Calculated properties

Calculations on InBiS in C2/m, no. 12 with r²SCAN+D3(BJ)+SOC yield a cell volume V (Z = 4) of 359.2 Å³ and a volume per atom of 29.93 Å³.
Calculations on Y2SiGe in Amm2 with MACE-MPA-0 (machine-learned potential) yield a cell volume V of 179.3 Å³ and a number of atoms in the cell of 8.
Calculations on ZnGa3AsTe4 in P1, no. 1 with PET-OMAD-S (machine-learned potential) yield a cell volume V of 502.8 Å³ and a number of formula units Z of 2.
Calculations on Y5Sn4 in Cmce, no. 64 with DFT-r2SCAN yield a cell volume V (36 atoms) of 1032 Å³.
With DFT-r2SCAN, we obtain for BaLaCuS2Te in Cmcm, no. 63 a cell volume V (Z = 4) of 716.8 Å³.
Calculations on cristobalite-type BAsO4 in I-4 with DFT-PBE yield a cell volume V of 143.8 Å³ and a number of formula units Z of 2.
Calculations on K4CoBi2 in C2221, no. 20 with DFT-PBE yield a cell volume V (Z = 4) of 1137 Å³.
With DFT-PBEsol, we obtain for PtAgCuAl in Pmmm a cell volume V of 56.61 Å³ and a number of atoms in the cell of 4.
Calculations on NaMoO3 in Pm-3m, no. 221 with DFT-r2SCAN yield a cell volume V (5 atoms) of 57.91 Å³.
With DFT-PBEsol, we obtain for antifluorite K2Te a cell volume V of 524.3 Å³, a number of formula units Z of 4 and a volume per atom of 43.69 Å³.
With r²SCAN+rVV10, we obtain for Cu2CdSnTe3Se in Cm, no. 8 a cell volume V of 452.3 Å³, a number of formula units Z of 2 and a volume per atom of 28.27 Å³.
With DFT-r2SCAN, we obtain for LuInSe2 in R3m a cell volume V (hexagonal axes) of 331.0 Å³ and a number of formula units Z of 3.
Calculations on KPb2F5 in P21/c, no. 14 with DFT-r2SCAN yield a cell volume V (32 atoms) of 546.6 Å³.
Calculations on Fe3AlC in R-3m, no. 166 with DFT-r2SCAN yield a cell volume V (hexagonal axes) of 166.5 Å³, a number of formula units Z of 3 and a volume per atom of 11.10 Å³.
Calculations on NaAgIn2Te4 in I-42m with r²SCAN+rVV10 yield a cell volume V of 564.3 Å³ and a number of formula units Z of 2.
With DFT-r2SCAN, we obtain for LiAgCuO2 in C2/m a cell volume V of 219.0 Å³, a number of formula units Z of 4 and a volume per atom of 10.95 Å³.
With DFT-PBEsol, we obtain for Sr2In2O5 in I-42m, no. 121 a cell volume V (18 atoms) of 286.2 Å³.
With PET-MAD-S 1.6+D3(BJ) (machine-learned potential), we obtain for Cs2ThI6 in P-3m1, no. 164 a cell volume V of 422.6 Å³ and a number of formula units Z of 1.
With DFT-HSE06, we obtain for TaNb2Si3Ge3 in C2 a cell volume V (Z = 2) of 273.1 Å³.
Calculations on Ba4BiSbO8 in Cmmm, no. 65 with BEEF-vdW yield a cell volume V (28 atoms) of 513.2 Å³.
With DFT-r2SCAN, we obtain for V2Mn3CoGe2 in R3m a cell volume V (hexagonal axes) of 276.7 Å³ and a number of atoms in the cell of 24.
Calculations on MgMn3NCl5 in P-1, no. 2 with r²SCAN+U+rVV10 yield a cell volume V of 383.6 Å³, a number of formula units Z of 2 and a volume per atom of 19.18 Å³.
With DFT-HSE06, we obtain for ScCl3 in R-3 a cell volume V (hexagonal axes, Z = 6) of 754.8 Å³.
Calculations on ordered Na0.5Li0.5F in R-3m, no. 166 with DFT-r2SCAN yield a cell volume V (hexagonal axes, 12 atoms) of 119.9 Å³.
With DFT (LDA), we obtain for MoRu3 in P63/mmc, no. 194 a cell volume V (Z = 2) of 108.4 Å³.
With r²SCAN+rVV10, we obtain for SrIBr in P21/c a cell volume V of 467.2 Å³ and a number of atoms in the cell of 12.
Calculations on ZnPSeS2 in C2/m, no. 12 with r²SCAN+rVV10 yield a cell volume V (Z = 4) of 420.4 Å³.
Calculations on YAlN2 in I-42d, no. 122 with DFT-r2SCAN yield a cell volume V (16 atoms) of 204.0 Å³.
Calculations on Li8MgGe in R3m, no. 160 with DFT-PBE yield a cell volume V (hexagonal axes) of 546.0 Å³ and a number of atoms in the cell of 30.
Calculations on BaAgAuF6 in C2 with SevenNet-0 (machine-learned potential) yield a cell volume V (18 atoms) of 331.3 Å³.
With DFT-PBE, we obtain for CaCd2Sb2 in P-3m1 a cell volume V of 147.6 Å³ and a number of atoms in the cell of 5.
With DFT-r2SCAN, we obtain for TaPd in P4/nmm, no. 129 a cell volume V (4 atoms) of 65.52 Å³.